tetragonal Sc<sub>4</sub>TiCd<sub>5</sub> (P4/mmm), -0.5% biaxial strain in the (110) plane by PBEsol+DMFT => electronic heat capacity coefficient γ 29.45 mJ/(mol K²)